DFT results

- TlVI3 in P63/mmc, No. 194: r2SCAN+rVV10 spin polarisation of the current along its most favourable direction 0.0 %, largest altermagnetic band splitting 0.00 eV, avg. altermagnetic splitting ΔE_avg 0.000 eV, E(lowest non-altermagnetic order) − E(lowest altermagnetic order) -3.0 meV per magnetic atom
- Rb2Co3S4 in Ibam, No. 72: r²SCAN spin polarisation of the current along its most favourable direction 0.0 %, largest altermagnetic band splitting 0.00 eV, avg. altermagnetic splitting ΔE_avg 0.000 eV
- NaMnF4 in P21/c, No. 14: r2SCAN+U spin polarisation of the current along its most favourable direction 0.0 %, largest altermagnetic band splitting 0.00 eV, avg. altermagnetic splitting ΔE_avg 0.000 eV, E(lowest non-altermagnetic order) − E(lowest altermagnetic order) -9.9 meV per magnetic atom
- CuF4 in Fdd2, No. 43: r2SCAN+rVV10 spin polarisation of the current along its most favourable direction 0.0 %, largest altermagnetic band splitting 0.00 eV, avg. altermagnetic splitting ΔE_avg 0.000 eV, E(lowest non-altermagnetic order) − E(lowest altermagnetic order) -6.7 meV per magnetic atom
- Mg4Ni2PtO8 in Pmmm, No. 47: r2SCAN+U spin polarisation of the current along its most favourable direction 0.0 %, largest altermagnetic band splitting 0.00 eV, avg. altermagnetic splitting ΔE_avg 0.000 eV
- SrLa2Fe2O7 in I4mm, No. 107: r2SCAN+U spin polarisation of the current along its most favourable direction 0.0 %, largest altermagnetic band splitting 0.00 eV, avg. altermagnetic splitting ΔE_avg 0.000 eV
- CuNi2(HPO4)2(OH)2 in P21/c, No. 14: r²SCAN spin polarisation of the current along its most favourable direction 0.0 %, largest altermagnetic band splitting 0.00 eV, avg. altermagnetic splitting ΔE_avg 0.000 eV, E(lowest non-altermagnetic order) − E(lowest altermagnetic order) -0.2 meV per magnetic atom
- NaCu2O2 in Pnma, No. 62: r²SCAN spin polarisation of the current along its most favourable direction 0.0 %, largest altermagnetic band splitting 0.00 eV, avg. altermagnetic splitting ΔE_avg 0.000 eV
- Li2CrF6 in P42/mnm, No. 136: r2SCAN+U spin polarisation of the current along its most favourable direction 0.0 %, largest altermagnetic band splitting 0.00 eV, avg. altermagnetic splitting ΔE_avg 0.000 eV, E(lowest non-altermagnetic order) − E(lowest altermagnetic order) -0.7 meV per magnetic atom
- Rb2CuBr2Cl2 in Cmce, No. 64: r2SCAN+rVV10 spin polarisation of the current along its most favourable direction 0.0 %, largest altermagnetic band splitting 0.00 eV, avg. altermagnetic splitting ΔE_avg 0.000 eV, E(lowest non-altermagnetic order) − E(lowest altermagnetic order) -21.2 meV per magnetic atom
- delafossite AgNiO2 in R-3m, No. 166: r2SCAN+U spin polarisation of the current along its most favourable direction 0.0 %, largest altermagnetic band splitting 0.00 eV, avg. altermagnetic splitting ΔE_avg 0.000 eV
- K2FeF5 in C2/m: r2SCAN+U spin polarisation of the current along its most favourable direction 0.0 %, largest altermagnetic band splitting 0.00 eV, avg. altermagnetic splitting ΔE_avg 0.000 eV